Simulation summary

1. Ag4 Ga3 Mg4 in C2/m: r²SCAN average QTAIM atomic volume of Mg 6.6 Å^3, average QTAIM atomic volume of Ag 24.0 Å^3, average QTAIM atomic volume of Ga 24.9 Å^3
2. As1 P1 Ru1 in P2/m: r2SCAN with spin–orbit coupling spin splitting of the valence band 0.00 meV, spin-splitting coefficient αVB 0.00 eV Å, CB spin splitting 0.00 meV, conduction-band spin-splitting constant α 0.00 eV Å
3. Hf4 In2 Zn1 in Cmmm: r²SCAN ε2^inter(3 eV) 20, ε2^inter(5 eV) 8.8
4. diamond cubic silicon, pair made of As at a substitutional site and Se at a substitutional site (As_Si–Se_Si): HSE (remark: shallow levels aren't counted) max. stable charge state 1 e, lowest stable q 0 e
5. Mg6ZnGa5 in Cmmm: r²SCAN C44 23.1 GPa, C55 23.6 GPa, C66 31.3 GPa
6. Cs1 Mo3 Te3, thin (10-10)-oriented layer, about 9 Å thick, with K for the outermost Cs: HISS calculated Eg 0.00 eV
7. Ag3RhCl8 in C222: r2SCAN+rVV10 net magnetization 0.00 μB per atom
8. Co2 Pd1 Se6 in C2/m: r2SCAN+rVV10 R(450 nm) 53 %, R(550 nm) 51 %, R(633 nm) 49 %, R(650 nm) 49 %
9. C8 Si6 Ta1 V1 in Pm, -3% uniaxial strain along [100]: GGA-PBEsol reflectivity at 589 nm 31.14 %, optical constant n at 589 nm 3.387, absorption index k at 589 nm 0.653, optical constant n at 193 nm 3.030, absorption index k at 193 nm 1.640
10. K2SiAs2 in Ibam: r²SCAN lattice contribution to the thermal conductivity at 300 K, maximized over direction (Boltzmann equation, r2SCAN functional) 2.79 W/m·K, fraction of bulk lattice thermal conductivity retained at a grain size of 50 nm at 300 K (r2SCAN) 68.2 %
11. Ni4 Pt1 V1 in F-43m: r²SCAN ⟨q_Bader⟩(V) 1.33 e, ⟨q_Bader⟩(Ni) -0.13 e, ⟨q_Bader⟩(Pt) -0.83 e
12. F4 Pd1 Rb2 in P4/mmm: r²SCAN Rb c-axis RMS displacement at 298 K 0.131 Å, Rb RMS displacement ⊥ c at 298 K 0.160 Å, Pd c-axis RMS displacement at 298 K 0.126 Å, Pd RMS displacement ⊥ c at 298 K 0.118 Å, F c-axis RMS displacement at 298 K 0.172 Å, F RMS displacement ⊥ c at 298 K 0.138 Å
13. Ag2 Ga1 La4 Zn1 in R3m, R3m order with 25% unlike pairs: r²SCAN electronic DOS in a window of about ±0.4 eV centered on the Fermi energy 0.923 states/eV per atom, relative energy taking the R-3m atomic ordering with 100% unlike-species pairs as zero -10.42 meV atom⁻¹
14. Sc2Ni15Cu2 in R-3m: r²SCAN mean energy for a set of vacant lattice sites 1.40 eV
15. ordered In0.5Al0.5F2 in I4/mcm: r²SCAN nearest-neighbour Al–F distance 1.78 Å, nearest-neighbour In–F distance 2.90 Å
16. (Ta2O5)0.37(MgO)0.507(HfO2)0.123 glass: r2SCAN+rVV10 (remark: a learned potential made the glass) mass density 7.000 g/cm³, E-modulus 109.288 GPa, average cation coordination number 5.585, bond length averaged over all bonds 2.010 Å, energy of formation -3.099 eV atom⁻¹